Simulation summary

BiLa3Se6 (No. 36) by r²SCAN+rVV10 -> Bader volume averaged over La sites 22.2 Å³, Bader volume averaged over Bi sites 27.9 Å³, Bader volume averaged over Se sites 35.1 Å³
LiSbF6 (R-3), (2-1-16) surface by r²SCAN+rVV10 -> E_surf 0.35 J m-2
(001) rock-salt NpAs surface, d_slab = 11.4 Å by PBEsol -> density of states N(E) averaged over approximately EF ± 0.2 eV 3.706 states/eV per atom, spin polarization near the Fermi level 93.12 %, largest local spin magnetic moment μ_spin 3.397 μ_B
IrNiFe6 (No. 123) by r2SCAN -> imaginary part of the interband dielectric function at 3 eV 15, imaginary part of the interband dielectric function at 5 eV 6.9